DFT-r2SCAN predicts that thiospinel CuIr<sub>2</sub>S<sub>4</sub> has a Cv (T = 50 K) of 35.7 J/(mol K), a Cv (T = 100 K) of 81.9 J/(mol K), a Cv (T = 200 K) of 135.8 J/(mol K), a Cv (T = 298 K) of 154.7 J/(mol K), a Cv (T = 600 K) of 169.4 J/(mol K) and a Cv (T = 1000 K) of 172.9 J/(mol K).

DFT-r2SCAN gives F<sub>3</sub>PdRb in Pm-3m a Cv (T = 50 K) of 39.0 J/(mol K), a Cv (T = 100 K) of 75.0 J/(mol K), a Cv (T = 200 K) of 104.0 J/(mol K), a Cv (T = 298 K) of 114.0 J/(mol K), a Cv (T = 600 K) of 121.5 J/(mol K) and a Cv (T = 1000 K) of 123.5 J/(mol K).

r2SCAN+U gives AlO<sub>6</sub>ScV<sub>2</sub> in P1 a Cv (T = 50 K) of 10 J/(mol K), a Cv (T = 100 K) of 49 J/(mol K), a Cv (T = 200 K) of 134 J/(mol K), a Cv (T = 298 K) of 181 J/(mol K), a Cv (T = 600 K) of 229 J/(mol K) and a Cv (T = 1000 K) of 242 J/(mol K).

DFT-r2SCAN gives O<sub>4</sub>TeZn in C2/c a Cv (T = 50 K) of 19.2 J/(mol K), a Cv (T = 100 K) of 45.6 J/(mol K), a Cv (T = 200 K) of 86.4 J/(mol K), a Cv (T = 298 K) of 110.4 J/(mol K), a Cv (T = 600 K) of 136.8 J/(mol K) and a Cv (T = 1000 K) of 144.6 J/(mol K).